NaCl-type SnSe
functional: SevenNet-0 (machine-learned potential)
cell volume V: 222.4 Å³
number of formula units Z: 4
volume per atom: 27.80 Å³

Al2TaVO8 [P2]
functional: r²SCAN
cell volume V: 115.5 Å³
number of formula units Z: 1